- TlAlO2 (Fd-3m, #227): RPBE unit cell volume 546.4 Å³, number of formula units Z 8
- epsilon-triiron nitride: PBE unit cell volume 81.82 Å³, number of atoms in the cell 8, volume per atom 10.23 Å³
- SnGe5 (Cmc21, #36): PBEsol unit cell volume (24 atoms) 590.2 Å³, volume per atom 24.59 Å³
- AlB2-type HfB2 (P6/mmm): revPBE+D3 unit cell volume (Z = 1) 28.92 Å³
- CaMg2Pt (Pnma, #62): r2SCAN unit cell volume 356.2 Å³, number of atoms in the cell 16
- LiTaN2 (R-3m, #166): PBE unit cell volume (hexagonal axes) 151.6 Å³, number of atoms in the cell 12
- YPd2F11 (I4/mcm): r2SCAN unit cell volume (56 atoms) 763.3 Å³, volume per atom 13.63 Å³
- O3-NaScO2 (R-3m, #166): PET-OMat-S (machine-learned potential) unit cell volume (hexagonal axes) 144.3 Å³, number of atoms in the cell 12
- Na2AuSb (Cmcm, #63): r2SCAN+rVV10 unit cell volume (16 atoms) 401.4 Å³, volume per atom 25.09 Å³
- beta-Ti3Au (Pm-3n, #223): HSE06 unit cell volume 131.6 Å³, number of formula units Z 2
- Sn2TaSb3O12 (P1, #1): MACE-MPA-0 (machine-learned potential) unit cell volume 244.5 Å³, number of atoms in the cell 18, volume per atom 13.59 Å³
- La2Sc2HfZrPt4 (C222, #21): OFR2 unit cell volume 450.9 Å³, number of formula units Z 2
- La4Ni3Rh (Pmm2, #25): r2SCAN unit cell volume (Z = 1) 183.8 Å³
- ScIn3Si4O14 (R-3m, #166): SevenNet-0 (machine-learned potential) unit cell volume (hexagonal axes) 646.3 Å³, number of formula units Z 3, volume per atom 9.793 Å³
- In2CS (R3m, #160): PET-OMat-S (machine-learned potential) unit cell volume (hexagonal axes, Z = 3) 257.4 Å³
- beryllium telluride (P42/mnm, #136): PET-OMAD-S (machine-learned potential) unit cell volume 185.9 Å³, number of atoms in the cell 8